BiNbO4 (Cmmm) / PET-OMAD-S (machine-learned potential) / conventional cell volume: 168.6 Å³ / number of formula units Z: 2 / volume per atom: 14.05 Å³
Co3CuGa4 (P4/mmm) / r²SCAN+rVV10 / conventional cell volume: 95.20 Å³ / number of atoms in the cell: 8
K2MnPdF6 (P4/m) / r²SCAN+U / conventional cell volume: 149.0 Å³ / number of formula units Z: 1
Li2AgSb (F-43m) / LDA / unit cell volume: 273.5 Å³ / number of atoms in the cell: 16 / volume per atom: 17.09 Å³
Cu2Si (Immm) / HISS / unit cell volume (6 atoms): 73.18 Å³
HgIn2GeAs4 (I-42m) / HSEsol / conventional cell volume (16 atoms): 417.6 Å³ / volume per atom: 26.10 Å³
Kr (Fm-3m) / HSE06+D3 / conventional cell volume: 223.7 Å³ / number of atoms in the cell: 4
CuNbO3 (R-3c) / MACE-MPA-0 (machine-learned potential) / unit cell volume (hexagonal axes): 347.3 Å³ / number of formula units Z: 6 / volume per atom: 11.58 Å³